DFT results

TiTaAlC (space group No. 164) / DFT (PBEsol) / conventional cell volume (8 atoms): 111.2 Å³
Al4BAs3Sb2 (space group No. 160) / DFT (PBEsol) / conventional cell volume (hexagonal axes): 704.0 Å³ / number of formula units Z: 3 / volume per atom: 23.47 Å³
Ba2ZrS4 (space group No. 139) / LAK / conventional cell volume: 402.8 Å³ / number of formula units Z: 2 / volume per atom: 28.77 Å³
boron subphosphide (space group No. 166) / optB88-vdW / conventional cell volume (hexagonal axes): 367.4 Å³ / number of atoms in the cell: 42
ordered Ga0.75Al0.25As0.75Sb0.25 (space group No. 8) / DFT (PBEsol) / conventional cell volume: 387.5 Å³ / number of atoms in the cell: 16 / volume per atom: 24.22 Å³
BaSrPt2Ga2 (space group No. 164) / r2SCAN meta-GGA / conventional cell volume: 152.3 Å³ / number of formula units Z: 1
Cu2NiWS5 (space group No. 11) / r2SCAN+rVV10 / conventional cell volume: 587.5 Å³ / number of formula units Z: 4 / volume per atom: 16.32 Å³
molybdenum sesquioxide (space group No. 167) / r2SCAN+U / conventional cell volume (hexagonal axes, Z = 18): 1067 Å³
ZnSn2GeO4 (space group Cm) / rev-vdW-DF2 / conventional cell volume (Z = 2): 243.3 Å³
FeCoSn4 (space group No. 97) / r2SCAN meta-GGA (remark: doubtful) / conventional cell volume (12 atoms): 228.9 Å³ / volume per atom: 19.07 Å³
MgCNi3 (space group Pm-3m) / revPBE / conventional cell volume: 57.13 Å³ / number of atoms in the cell: 5
Rb2ZnSnTe4 (space group No. 121) / PBE0 / conventional cell volume: 580.0 Å³ / number of formula units Z: 2
Na2TlPO4 (space group No. 121) / HSE06 hybrid DFT / conventional cell volume: 236.5 Å³ / number of atoms in the cell: 16
YRhZn2Cd2 (space group No. 44) / PET-OMat-S (machine-learned potential) / conventional cell volume: 221.7 Å³ / number of formula units Z: 2
ordered Cd0.5Zn0.5Sn0.5Ge0.5O3 (space group No. 146) / DFT (PBE) / conventional cell volume (hexagonal axes): 380.6 Å³ / number of atoms in the cell: 30
W3TeS5 (space group No. 36) / r2SCAN+rVV10 / conventional cell volume (36 atoms): 704.5 Å³ / volume per atom: 19.57 Å³
CuTa2S4 (space group No. 31) / optB86b-vdW / conventional cell volume (14 atoms): 250.6 Å³
diamond (carbon) / WC / conventional cell volume (8 atoms): 44.92 Å³ / volume per atom: 5.615 Å³
AgAlTe2 (space group I-42d) / HSE06+D3 / conventional cell volume: 467.4 Å³ / number of formula units Z: 4 / volume per atom: 29.21 Å³
PbGeTeO6 (space group No. 149) / DFT (PBEsol) / conventional cell volume: 123.5 Å³ / number of atoms in the cell: 9 / volume per atom: 13.72 Å³
IrSiAs (space group No. 31) / r2SCAN meta-GGA / conventional cell volume: 97.74 Å³ / number of formula units Z: 2
Rb2NaAu3As2 (space group No. 11) / r2SCAN+rVV10 / conventional cell volume: 427.0 Å³ / number of formula units Z: 2
AlB2-type hafnium diboride (space group No. 191) / PET-MAD-S 1.6 (machine-learned potential) / conventional cell volume (Z = 1): 29.32 Å³
Al3Ag (space group Pm-3m) / DFT (PBEsol) / conventional cell volume (Z = 1): 65.64 Å³
AlBN2 (space group No. 31) / DFT-LDA / conventional cell volume: 62.32 Å³ / number of atoms in the cell: 8
BaIn2 (space group P6/mmm) / HSE06 hybrid DFT / conventional cell volume (Z = 1): 109.3 Å³
Ti3SnO8 (space group No. 10) / HSE06 hybrid DFT / conventional cell volume: 128.6 Å³ / number of atoms in the cell: 12
monoclinic barium bismuth oxide (space group No. 12) / r2SCAN meta-GGA / conventional cell volume (20 atoms): 332.3 Å³
MgIn2SeSTe2 (space group No. 8) / DFT (PBEsol) / conventional cell volume (14 atoms): 426.4 Å³ / volume per atom: 30.46 Å³
ordered AlP0.5As0.5 (space group No. 115) / PET-OMat-S (machine-learned potential) / conventional cell volume: 88.62 Å³ / number of atoms in the cell: 4 / volume per atom: 22.16 Å³
HgTi2O5 (space group No. 2) / r2SCANh / conventional cell volume: 328.8 Å³ / number of atoms in the cell: 24
K2Sr(CO3)2 (space group No. 166) / r2SCAN+rVV10 / conventional cell volume (hexagonal axes, 33 atoms): 481.5 Å³